Simulation summary

Formula; Symmetry; Method; Result
Hf₂CoMg; #216; BEEF-vdW; "unit cell volume 293.3 Å³; number of formula units Z 4; volume per atom 18.33 Å³"
Ba2HfZrN4; I-4; r2SCAN; unit cell volume (16 atoms) 308.6 Å³
Ag₂MnWO₆; #146; SevenNet-0+D3(BJ) (machine-learned potential); unit cell volume (hexagonal axes, Z = 3) 385.9 Å³
In3Ga5Se5S3; P3m1; PET-OMat-S+D3(BJ) (machine-learned potential); "unit cell volume 401.6 Å³; number of atoms in the cell 16; volume per atom 25.10 Å³"
TaB; #63; r2SCAN; "unit cell volume (Z = 4) 89.84 Å³; volume per atom 11.23 Å³"
Hf₅NbIn₂; #139; r2SCAN; "unit cell volume 345.9 Å³; number of atoms in the cell 16"
Sr₉Ga₂₀O₃₄Cl₁₀; #147; r2SCANh; "unit cell volume 1092 Å³; number of atoms in the cell 73"
Ni2SiO4; Fd-3m; HSE06; "unit cell volume 520.8 Å³; number of formula units Z 8; volume per atom 9.300 Å³"
Cs₃MoO₃H₃; #146; PBEsol; "unit cell volume (hexagonal axes) 587.2 Å³; number of formula units Z 3"
InGa₅BSb₇; #160; r2SCAN+SOC; unit cell volume (hexagonal axes, Z = 3) 1184 Å³
Y₂TlGaO₆; #146; r2SCAN; "unit cell volume (hexagonal axes) 394.6 Å³; number of formula units Z 3"
W₂Sb₃; #12; PBEsol; "unit cell volume 417.8 Å³; number of atoms in the cell 20"
HfWNb₂C₄; #47; HSE06; "unit cell volume (8 atoms) 88.81 Å³; volume per atom 11.10 Å³"
MgHfZn₂; #194; r2SCAN; unit cell volume (Z = 2) 140.0 Å³
TaRh₄In₃; #59; PBEsol; "unit cell volume (16 atoms) 257.0 Å³; volume per atom 16.06 Å³"
Na7LiLu8S16; R-3m; HSE06; "unit cell volume (hexagonal axes) 2073 Å³; number of formula units Z 3; volume per atom 21.59 Å³"
hexagonal MnSb; -; PBE; "unit cell volume 80.73 Å³; number of atoms in the cell 4"
Nb3W3Al2; R32; PBEsol; "unit cell volume (hexagonal axes) 384.8 Å³; number of formula units Z 3"
K2HfTaO6; P4/mmm; r2SCAN; unit cell volume (10 atoms) 134.5 Å³
TlBr; P63/mmc; r2SCAN+rVV10; "unit cell volume 287.9 Å³; number of atoms in the cell 8; volume per atom 35.99 Å³"
weberite-type Na₂NiCrF₇; -; r2SCAN; "unit cell volume (Z = 4) 537.4 Å³; volume per atom 12.21 Å³"
CsRbNa₂SeS; #44; PBEsol; unit cell volume (24 atoms) 719.3 Å³
Mg₃F₂Br₄; #139; RPBE; "unit cell volume 496.6 Å³; number of formula units Z 2"
Y₄Ni₃Rh; #25; r2SCAN; "unit cell volume (Z = 1) 163.3 Å³; volume per atom 20.41 Å³"
Mo₂AlRh; #25; PET-OMat-S (machine-learned potential); unit cell volume (4 atoms) 60.11 Å³
Sc₃AuAl₂; #123; r2SCAN+SOC; "unit cell volume 115.7 Å³; number of formula units Z 1; volume per atom 19.28 Å³"
Ga₃NP₂; #156; PBEsol; "unit cell volume 102.6 Å³; number of atoms in the cell 6"
MgLuZn; P-62m; PBEsol; unit cell volume (9 atoms) 187.0 Å³
BaCo₂Ga₅; #71; PBEsol; "unit cell volume 286.5 Å³; number of atoms in the cell 16"
CaF2; Fm-3m; r2SCAN; unit cell volume (Z = 4) 160.9 Å³
CoIBr; #24; r2SCAN; "unit cell volume 804.0 Å³; number of atoms in the cell 24; volume per atom 33.50 Å³"
YAu₂Ga; #194; r2SCAN; "unit cell volume 161.3 Å³; number of atoms in the cell 8"